| formula | space group | system | functional | remark | result | measured |
|---|---|---|---|---|---|---|
| cubic PbTe (110) deposited on half-Heusler NbFeSb (110) | - | - | r2SCAN+rVV10 | - | W_sep 1.61 J m⁻²; minimum interfacial distance 2.48 Å; dipole-induced potential shift at the interface 0.0750 eV | - |
| β-TeO3 (0001) deposited on trigonal AlPO4 (0001) | - | - | r2SCAN+rVV10 | - | minimum interfacial distance 1.77 Å; dipole-induced potential shift at the interface -1.84 eV | - |
| orthorhombic potassium beryllium phosphate | #33 | - | r²SCAN | - | stiffness matrix element C11 74.2 GPa; stiffness matrix element C12 37.3 GPa; stiffness matrix element C13 48.5 GPa; stiffness matrix element C22 129 GPa; stiffness matrix element C23 29.2 GPa; stiffness matrix element C33 143 GPa | - |
| monoclinic ordered Cu2Cd0.5Zn0.5O4 | #13 | - | r²SCAN | - | modulus of rigidity (G) 55 GPa; E 148 GPa | - |
| Sb20Se80 glass | - | - | r2SCAN+rVV10 | - | material density 4.779 g cm⁻³; average bond length 2.531 Å | - |
| triclinic As2SnTeSe4 | #1 | in the unit cell of Sb2SnTeSe4 | GGA-PBEsol | doubtful | directional harmonic mean hole mass ⟨1/m_h*⟩⁻¹ 0.793 m₀ | - |
| Hg3TeSe2 | Cc | - | r2SCAN+SOC | The undoped crystal's own electrons and holes change the coefficient by 10 μV/K or more up to 10¹⁹ per cm³ at 300 K, up to 10²⁰ at 600 K and up to 10²⁰ at 900 K, and the second set's often at heavier doping and lower temperature too. Those values, of which some even have their sign reversed, hang on the gap, and on giving electrons and holes the same relaxation time. r2SCAN can close a real gap. HSE06 gives these bands a gap of 0.01 eV | carrier concentration n = p in the undoped material at 300 K 3.2e+18 cm⁻³; carrier concentration n = p in the undoped material at 600 K 9.9e+18 cm⁻³; carrier concentration n = p in the undoped material at 900 K 2e+19 cm⁻³ | - |
| HgCdS2 | Pna21 | - | r2SCAN+rVV10 | - | c_v at 298 K 0.247 J/(g K) | - |
| orthorhombic La2Rh2In | #71 | - | r²SCAN | - | average La Bader charge 1.34 e; average Rh Bader charge -1.24 e; average In Bader charge -0.22 e | - |
| F-43m GaSb(111)A on R-3 MgTiO3(0001) | - | - | r2SCAN+rVV10 | - | W_sep 0.84 J m⁻²; minimum interfacial distance 2.08 Å; dipole-induced potential shift at the interface 1.35 eV | - |
| double perovskite Ba2MnMoO6 | - | - | r2SCAN+U | - | splitting between the top valence band and the next same-spin band 0.04 eV | - |
| Cs4AgAu3 | Pmm2 | - | r²SCAN | - | absorptive part of the interband relative permittivity at 3 eV 4.5; absorptive part of the interband relative permittivity at 5 eV 3.7 | - |
| triclinic Ba2Cu2CrF12 | #2 | - | r2SCAN+U | - | stiffness matrix element C44 36.1 GPa; stiffness matrix element C55 37.4 GPa; stiffness matrix element C66 28.8 GPa; stiffness matrix element C14 -5.7 GPa; stiffness matrix element C15 3.7 GPa; stiffness matrix element C16 7.9 GPa | - |
| monoclinic Sr6Au2O | #14 | - | r²SCAN | - | occupation n_5d per Au atom 9.9; band center ε_5d − E_F of occupied Au states -4.73 eV; occupation n_2p per O atom 5.4; band center ε_2p − E_F of occupied O states -4.24 eV | - |
| tetragonal CsMn2P2 | #139 | - | r²SCAN | - | bulk modulus 31 GPa | - |
| MgCaTe2 | P4/mmm | - | PBEsol+D3(BJ) | - | lowest q = 0 optical phonon frequency ν_opt (minus sign if imaginary) 37.49 1/cm | - |
| Ti3.75Sc1.25Ge3 | #193 | random solid solution | r²SCAN | - | average volume per atom 17 Å3/atom | - |
| cubic TbOsGa3(110) | #221 | outermost layer 2 Ga, subsurface Tb2Os2 and, on the other side, outermost layer TbOsGa5, subsurface 2 Ga | r²SCAN | - | average surface energy 1.50 J m⁻²; directionally averaged mean tensile surface stress f 2.3 N/m | - |
| cubic MgCrZn4 | #216 | - | r²SCAN | - | chromium 3d density of states at the Fermi energy per eV per chromium atom 0.36; zinc 3d density of states at the Fermi energy per eV per zinc atom 0.005 | - |
| monoclinic K2VI4Br2 | #12 | - | r2SCAN+U+rVV10 shifted to the HSE06 gap | - | calculated energy difference ΔE (absorption onset minus band gap) 0.25 eV; energy at which direct absorption first reaches 10 per micrometre 1.45 eV; direct optical absorption coefficient α at λ = 589 nm 9.5 per μm; maximum theoretical PV efficiency for a 0.5-micrometer-thick absorber (direct absorption only) 26.6 % | - |
| tetragonal NiAuZn2 | #123 | - | r²SCAN | - | average Ni Bader charge -0.23 e; average Au Bader charge -0.57 e; average Zn Bader charge 0.40 e | - |
| monoclinic PrSCl | #14 | - | r2SCAN+rVV10 | - | first-neighbor distance r(Pr–S) 2.82 Å; first-neighbor distance r(Pr–Cl) 2.90 Å | - |
| monoclinic Ca8Cu2Zn | #8 | - | r²SCAN | - | plasma energy ħω_p 2.31 eV; Fermi velocity v_F (rms) 3.01 ×10⁵ m/s; ρλ 30.2 ×10⁻¹⁶ Ω m²; ħω_p,min 2.00 eV; maximum plasma frequency 2.60 eV; ρλ product along the best axis 25.2 ×10⁻¹⁶ Ω m² | - |
| tetragonal MgK2ZnH5F | #107 | - | GGA-PBEsol | - | directional harmonic mean hole mass ⟨1/m_h*⟩⁻¹ 0.474 m₀; VRH shear modulus G 25.18 GPa; VRH Young's modulus 62.31 GPa; maximum zone-centre vibrational frequency of the computational cell 1390 1/cm; isotropic Poisson ratio (VRH) 0.237; polycrystalline longitudinal sound velocity 5.277 km/s | - |
| tetragonal YBiCoO6 | #129 | - | r2SCAN+U+rVV10 | - | D_calc 7.31 g cm⁻³; energy above the lowest-energy combination of other phases 334 meV per atom; density of states at the Fermi energy 0.17 per eV per atom | - |
| KPbPuCl6 | P42nm | - | HSE06 | - | calculated smallest valence-to-conduction band separation at the same k-point 3.54 eV | - |
| orthorhombic elemental iodine | #64 | - | GW (G0W0 from HSE06) | - | calculated band gap 2.3 eV | band gap 1.3 eV |
| orthorhombic MgTa2S4 | #58 | - | HSE06 | - | formation energy -1.4 eV/atom | - |
| monoclinic Ga4SnS7 | #7 | - | r²SCAN | - | mean Bader basin volume V_Bader of Ga 12.4 Å3; mean Bader basin volume V_Bader of Sn 30.1 Å3; mean Bader basin volume V_Bader of S 28.8 Å3 | - |
| monoclinic Ca2BiMnO6 | #12 | - | r2SCAN+U | - | calculated band gap 0.7 eV | - |
| rhombohedral CuMnF6 | #148 | - | r2SCAN+U | - | ΔE_hull 0.0 meV per atom; D_calc 4.19 g cm⁻³ | - |
| SrNiAuGa2 | P4/nmm | - | r²SCAN | - | DOS at the Fermi level (SOC included) 0.48 per eV per atom | - |